DFT results

Cs3Ce2NpTe6 (C2/m); r2SCAN+rVV10; electron mass (along a): 17 m_e; electron mass (along b): 19 m_e
TaNbAsBi (Pmm2); r²SCAN; volume: 20.2 Å³/atom